Computed values

crystal	space group	theory	calculated band-gap energy [eV]	experimental value
wurtzite HgTe	P63mc	HSE12	0.18	HgTe (F-43m): band gap = 0.0 eV (300 K)
2H-SiC	-	an optimally tuned hybrid	3.47	band gap = 3.2 eV (2H)